First-principles data

Ga2Ce(0001) (space group #191), top layer 2 Ga, then Ce | r2SCAN | work function Φ 4.36 eV
NbNaS2(10-14) (space group #194), top layer S, then S | r2SCAN | work function Φ 3.49 eV